{"formula": "K3NaAg4(NO3)4F4", "sg": "Pm", "case": "start: r²SCAN", "xc": "derived from DFT (r²SCAN)", "band gap of the r2SCAN run from which G0W0 starts [eV]": 1.91}